DFT results

r2SCAN meta-GGA gives Co4 La1 Mg1 (F-43m, no. 216) a unit-cell volume (24 atoms) of 365.8 Å³. r2SCAN+rVV10 gives Cs2 Sb2 Se3 Te1 (P-1, no. 2) a unit-cell volume of 592.3 Å³ and a number of atoms in the cell of 16.